Simulation summary

* HgIn4P4S (space group R3m), at 600 K: r2SCAN+rVV10 50% thermal conductivity accumulation frequency at 100 nm grain size 69 cm⁻¹, 90% thermal conductivity accumulation frequency at 100 nm grain size 137 cm⁻¹